Calculated properties

r²SCAN run on Al₂CaSrSi₂N₆ in P1 finished: rms displacement along one axis at 298 K (Sr) = 0.075 Å, rms displacement along one axis at 298 K (Ca) = 0.086 Å, rms displacement along one axis at 298 K (Al) = 0.058 Å, rms displacement along one axis at 298 K (Si) = 0.054 Å, rms displacement along one axis at 298 K (N) = 0.070 Å
r²SCAN run on Ni₃Co₄ in P6₃/m finished: states at the Fermi level per eV per atom of its element (Co 3d) = 0.59, states at the Fermi level per eV per atom of its element (Ni 3d) = 0.70
r²SCAN+rVV10 run on InGeS₃ in P3̄1m finished: rms displacement along one axis at 0 K (In) = 0.042 Å, rms displacement along one axis at 0 K (Ge) = 0.041 Å, rms displacement along one axis at 0 K (S) = 0.052 Å
r²SCAN with HSE06 band edges run on CuGa on top of a-HfSiO₄ (remark: a learned potential made the glass; doubtful) finished: hole barrier = 4.542 eV
r²SCAN run on AuLaO₂ in R3̄m finished: distance to the next valence band = 0.00 eV
r²SCAN+D4 run on ZnK₂RbCsP₂ in R3m finished: hole mass (harmonic mean over directions) = 1.627 m_e
r²SCAN+rVV10 run on GeSiAsP in P3m1, at 300 K finished: median free path (heat carriers) = 200 nm, median speed (heat carriers) = 2.9 km/s, median lifetime (heat carriers) = 70 ps
r²SCAN+rVV10 run on C₂₂H₁₆N₂O₁₄ in P1̄ finished: elastic constant (C44) = 15.8 GPa, elastic constant (C55) = 8.0 GPa, elastic constant (C66) = 13.7 GPa, elastic constant (C14) = -1.5 GPa, elastic constant (C15) = 3.5 GPa, elastic constant (C16) = -5.0 GPa
HSE06+D3(BJ) run on RhLiF₄ in Cmmm finished: calculated band gap = 3.64 eV
r²SCAN+rVV10 run on LaPt₂(110) [Fd3̄m] on BP(110) [F4̄3m] finished: shortest distance across = 2.23 Å, interface dipole = -2.00 eV
LDA run on Ti3InN in Pm-3m, +2% biaxial strain in the (001) plane finished: lowest optical phonon at the zone centre (negative if imaginary) = 163.2 cm⁻¹
r²SCAN+rVV10 run on RbFr₃Te₂ in P4̄m2 finished: field gradient Vzz (Rb) = 0.50 ×10²¹ V/m², field gradient's asymmetry (Rb) = 0.00, quadrupole coupling size (Rb) = 1.60 MHz, highest NQR line (Rb) = 0.801 MHz, field gradient Vzz (Te) = 3.28 ×10²¹ V/m², field gradient's asymmetry (Te) = 0.98
r²SCAN+rVV10 run on Sn₂CuAgTe₄ in Fmm2 finished: interband ε2 (3 eV) = 9.4, interband ε2 (5 eV) = 9.7
PET-MAD-S 1.6 (machine-learned potential) run on HfCs₂F₄Br₂ in C2/m (remark: doubtful: it relaxed to a cell whose proportions differ from the given one's by over 8%) finished: bulk modulus = 15 GPa
r²SCAN run on WV₃CN₂ in Imm2, -1.2% (010) biaxial strain finished: lattice constant a = 4.052 Å, lattice constant b = 4.162 Å, lattice constant c = 8.110 Å, density = 9.147 g/cm³, mean distance to the nearest neighbour = 2.010 Å, shortest distance from N to its first shell of neighbours = 1.997 Å
r²SCAN run on Zn₆Pt₂Ir in C2/m finished: states at the Fermi level per eV per atom of its element (Ir 5d) = 0.40, states at the Fermi level per eV per atom of its element (Pt 5d) = 0.16, states at the Fermi level per eV per atom of its element (Zn 3d) = 0.008
r²SCAN run on In₂Pd₃Ti in P4/mmm finished: unscreened plasma energy of free electrons = 4.38 eV, least unscreened plasma energy over polarisations = 2.45 eV, lowest plasmon = 12.19 eV, plasmonic quality −ε1/ε2 at 633 nm = 0.34, sunlight absorbed by an opaque piece = 40 %, daylight through a 10 nm film = 29 %
r²SCAN with the coupling to phonons run on Ti₄O₇ in C2/m, spin-orbit: if heavy finished: Sommerfeld coefficient γ in r2SCAN, with any correction for spin-orbit coupling = 7.88 mJ/(mol K²)
r²SCAN run on zinc-blende GaAs in F-43m, As on Ga's site next to In on Ga's site finished: binding energy (positive if they attract) (As_Ga(+2) + In_Ga(0) → As_Ga–In_Ga(+2)) = 0.01 eV, binding energy (positive if they attract) (As_Ga(+1) + In_Ga(0) → As_Ga–In_Ga(+1)) = 0.00 eV, binding energy (positive if they attract) (As_Ga(0) + In_Ga(0) → As_Ga–In_Ga(0)) = -0.01 eV
r²SCAN run on ZnIrMg₂ in Cmcm finished: permittivity at 633 nm (ε1) = 1.5, permittivity at 633 nm (ε2) = 17
r²SCAN run on TaAl₁₅Zn₆Li₂O₃₂ in R3̄m finished: shear modulus = 94 GPa, Young's modulus = 241 GPa
r²SCAN run on PtPd₃Sr₂Sb₄ in P4̄m2 finished: permittivity at 633 nm (ε1) = -5.6, permittivity at 633 nm (ε2) = 8.2
r²SCAN run on Ru₃CeSi₂ in P6/mmm finished: permittivity at 633 nm (ε1) = 1.7, permittivity at 633 nm (ε2) = 18
r²SCAN run on ZnRh₂MgSc₄ in R3̄m finished: mean Bader charge (Sc) = 1.46 e, mean Bader charge (Mg) = 1.29 e, mean Bader charge (Rh) = -3.00 e, mean Bader charge (Zn) = -1.12 e